Computed values

compound; symmetry; experimental value; method; remark; result
Ti₃ZrPb₄O₁₂; I4mm; -; Boltzmann equation in r²SCAN; -; "ratio of κL in the most conductive direction to that in the least conductive at 300 K (Boltzmann transport, r²SCAN) 1.65; minimum over directions of the lattice thermal conductivity κl at 300 K from r2SCAN Boltzmann transport 1.43 W/mK; mean ratio of phonon line width to phonon frequency at 300 K (DFT-BTE, r2SCAN) 5.60 %; average lattice thermal conductivity at 300 K (r2SCAN) 2.1 W/mK"
1T-PtSe₂; -; thermal conductivity 39.3 W/(m K) (in the basal plane, 119 nm thick flake, from Eg mode, optothermal Raman); Boltzmann equation in r²SCAN+rVV10; without scattering by electrons; "ratio of κL in the most conductive direction to that in the least conductive at 300 K (Boltzmann transport, r²SCAN) 17.92; minimum over directions of the lattice thermal conductivity κl at 300 K from r2SCAN Boltzmann transport 3.02 W/mK; mean κ_lat at T = 300 K obtained by solving the phonon Boltzmann equation with r2SCAN force constants 37.06 W/mK"
AgGe₃Te₄; Pm; -; Boltzmann equation in r²SCAN; "without scattering by electrons; metallic, and in good metals electrons carry most of the heat; the lattice part leaves out scattering by electrons, so may be too high"; "ratio of κL in the most conductive direction to that in the least conductive at 300 K (Boltzmann transport, r²SCAN) 2.08; minimum over directions of the lattice thermal conductivity κl at 300 K from r2SCAN Boltzmann transport 0.56 W/mK; average lattice thermal conductivity at 300 K (r2SCAN) 0.88 W/mK"
zircon-type VYbO₄; -; -; Boltzmann equation in r²SCAN; without scattering by spins; "ratio of κL in the most conductive direction to that in the least conductive at 300 K (Boltzmann transport, r²SCAN) 1.29; minimum over directions of the lattice thermal conductivity κl at 300 K from r2SCAN Boltzmann transport 5.01 W/mK; average lattice thermal conductivity at 300 K (r2SCAN) 5.49 W/mK"
ZnMg₃Se₄; P-43m; -; Boltzmann equation in r²SCAN; -; "ratio of κL in the most conductive direction to that in the least conductive at 300 K (Boltzmann transport, r²SCAN) 1.00; minimum over directions of the lattice thermal conductivity κl at 300 K from r2SCAN Boltzmann transport 16.23 W/mK; mode-averaged phonon linewidth normalized by frequency at 300 K with the r2SCAN meta-GGA 0.8 %; mean κ_lat at T = 300 K obtained by solving the phonon Boltzmann equation with r2SCAN force constants 16.23 W/mK"
Mg₅Pr₄Ge₆; Cmc2₁; -; Boltzmann equation in r²SCAN; "without scattering by electrons; metallic, and in good metals electrons carry most of the heat; the lattice part leaves out scattering by electrons, so may be too high"; "ratio of κL in the most conductive direction to that in the least conductive at 300 K (Boltzmann transport, r²SCAN) 1.68; minimum over directions of the lattice thermal conductivity κl at 300 K from r2SCAN Boltzmann transport 2.17 W/mK; average lattice thermal conductivity at 300 K (r2SCAN) 2.67 W/mK"